Calculated properties

r²SCAN gives KYP2O7 (No. 14) a mean phonon frequency (K) of 96 cm-1, a mean phonon frequency (Y) of 193 cm-1, a mean phonon frequency (P) of 644 cm-1 and a mean phonon frequency (O) of 501 cm-1.

r²SCAN gives SrAgGe (No. 187) a reflectance (450 nm) of 48 %, a reflectance (550 nm) of 43 %, a reflectance (633 nm) of 53 % and a reflectance (650 nm) of 52 %.